r2SCAN meta-GGA gives Cs₂NbCl₄I₂ (I4/mmm) a cell volume V (Z = 2) of 645.9 Å³. SevenNet-0 (machine-learned potential) gives LiCdPO₄ (Pnma) a unit cell volume (28 atoms) of 338.1 Å³. PET-OMAD-S (machine-learned potential) gives In₂AlAsSb₂ (F222) a unit-cell volume (Z = 4) of 573.6 Å³. HSE12s predicts that TiHfMoC3 (Imm2) has a volume of the conventional unit cell (Z = 2) of 128.4 Å³. PET-MAD-S 1.6 (machine-learned potential) predicts that YAgOS (I4̄m2) has a volume of the unit cell of 287.4 Å³ and a number of formula units Z of 4. r2SCAN meta-GGA predicts that MgZn₃S₃Te (P3m1) has a unit cell volume of 359.9 Å³ and a number of formula units Z of 2. r2SCAN meta-GGA predicts that TaV₂C₂ (Immm) has a unit-cell volume (Z = 2) of 113.6 Å³. r2SCAN meta-GGA predicts that Sm₃NiSi₂ (Pnma) has a unit cell volume (Z = 4) of 558.2 Å³. PET-MAD-S 1.6 (machine-learned potential) gives ZrPd₆Bi (P4/mmm) a volume of the conventional unit cell of 134.3 Å³ and a number of formula units Z of 1. PET-OMAD-S (machine-learned potential) gives LuLi₄ (I4/m) a volume of the unit cell of 213.3 Å³ and a number of atoms in the cell of 10. r2SCAN meta-GGA gives Mg3Au2Hg (P4/mmm) a cell volume of 110.9 Å³ and a number of atoms in the cell of 6. GFN1-xTB (tight binding) predicts that In₃GaN₄ (Cm) has a unit cell volume (16 atoms) of 258.0 Å³ and a volume per atom of 16.12 Å³.